Simulation summary

Y2Fe3B6 (yttrium iron boride) (space group Cmmm); DFT (r2SCAN); energy above hull 29 meV/atom; cohesive energy 5.87 eV/atom; states at Fermi level 0.30 per eV per atom; unenhanced Sommerfeld coefficient 7.8 mJ/(mol K²); density 5.74 g/cm³
YPdPt2Ga2 intermetallic (space group P-3m1); DFT (r2SCAN); energy above hull 0.0 meV/atom; cohesive energy 5.22 eV/atom; states at Fermi level 0.37 per eV per atom; unenhanced Sommerfeld coefficient 5.28 mJ/(mol K²); density 11.52 g/cm³; formation energy with spin-orbit coupling -0.987 eV/atom